Calculated properties

Q: What does r²SCAN give for the (11-20) face of trigonal CrMo3C2N2 (P3m1, #156) (thickness t = 7.0 Å) (remark: doubtful)?
A: The theoretical band gap is 0.0 eV.

Q: What does r²SCAN give for tetragonal Ce2MgSi2 (P4/mbm, #127)?
A: The theoretical band gap is 0.0 eV.

Q: What does r²SCAN+rVV10 give for the (11-20) surface of ZrNbAlC (P-6m2) (7.9 Å film)?
A: The theoretical band gap is 0.0 eV.

Task: estimate the DD-RSH-CAM result for monoclinic Y2O3 (C2/m).
Answer: theoretical band gap 7.0 eV
In the lab, Y2O3 (Ia-3) shows a band gap of 5.5 eV.

Task: estimate the HSE12s result for tetragonal Pb4SSe2Te (I-42m, #121).
Answer: theoretical band gap 0.9 eV

Q: What does r²SCAN+rVV10 give for rhombohedral CsPbSeF (R-3m, #166)?
A: The theoretical band gap is 1.9 eV.

Q: What does r²SCAN+D3(BJ) give for triclinic Hg2Cd2Se2TeS (P1, #1)?
A: The theoretical band gap is 0.3 eV.

Q: What does r²SCAN+rVV10 give for tetragonal K2ZrI2Cl4 (I4/mmm, #139)?
A: The theoretical band gap is 3.0 eV.

Q: What does HSE06 give for monoclinic Pt2PdGe (C2/m, #12)?
A: The theoretical band gap is 0.0 eV.

Q: What does HSE06 give for Cu4O(SeO3)3 (P-1)?
A: The theoretical band gap is 3.2 eV.

Task: estimate the r²SCAN result for tetragonal Sc2Zr3N5 (I4/mmm, #139).
Answer: theoretical band gap 0.0 eV

Q: What does HSE06 give for the (101) surface of Ba4SnF10 (I4/m) (10.3 Å film)?
A: The theoretical band gap is 5.0 eV.